Task: estimate the r2SCAN result for cubic CrSbSe in No. 198.
Answer: phonon contribution to the Helmholtz free energy (T = 50 K) 30 meV per atom, phonon contribution to the Helmholtz free energy (T = 100 K) 26 meV per atom, phonon contribution to the Helmholtz free energy (T = 200 K) 7 meV per atom, phonon contribution to the Helmholtz free energy (T = 298 K) -23 meV per atom, phonon contribution to the Helmholtz free energy (T = 600 K) -158 meV per atom and phonon contribution to the Helmholtz free energy (T = 1000 K) -396 meV per atom

Q: What does r²SCAN+U give for orthorhombic FeSbO4 in No. 65?
A: The nearest-neighbour bond length d(Sb–O) is 1.96 angstrom and the nearest-neighbour bond length d(Fe–O) is 2.00 angstrom.

Q: What does r²SCAN+rVV10 give for HAsO3 in P21/c?
A: The electron effective mass me* at 6° from c is 0.41 m_e, the electron effective mass along the b axis is 0.59 m_e and the conduction-band effective mass 6° off the bc-plane normal is 0.67 m_e.

Q: What does r²SCAN+rVV10 give for C6PF15 in R-3?
A: The average Bader volume per C atom is 4.1 Å3, the average Bader volume per P atom is 18.5 Å3 and the average Bader volume per F atom is 14.5 Å3.

Q: What does r²SCAN+rVV10 with HSE06 band edges give for R-3m CdCl2(0001) on P63/mmc BN(0001)?
A: The hole barrier from CdCl2 into BN is -2.07 eV and the electron barrier from BN into CdCl2 is -2.73 eV.

Q: What does r²SCAN+U give for monoclinic Mn2Si(P2O7)2 in No. 15?
A: The highest phonon frequency ω_max is 1310 1/cm, the frequency of the uppermost LO branch as q → 0 is 1310 1/cm, the mean vibrational frequency is 522 1/cm, the Debye temperature θD from the average phonon frequency is 1001 K, the maximum phonon gap is 148 1/cm and the energy of zero-point lattice vibrations is 97.1 meV per atom.

Task: estimate the r2SCAN result for hexagonal La4MgSi3O13 in No. 173.
Answer: G 53 GPa and modulus of elasticity 141 GPa

Q: What does r2SCAN give for Hf3In2C2 in P-3m1?
A: The magnetization M is 0.00 μB/atom.